First-principles data

formula  symmetry  system  theory  result
tetragonal AlGaZnSe4  I-4  (100) face  band alignment in G0W0 (on r2SCAN's bands)  E_vac − E_VBM (G0W0, lowest-energy surface) 7.88 eV
ZnTeO4  P21/c  (011) surface  band alignment in G0W0 (on r2SCAN's bands)  E_vac − E_VBM (G0W0, lowest-energy surface) 9.04 eV; surface G0W0 electron affinity 6.19 eV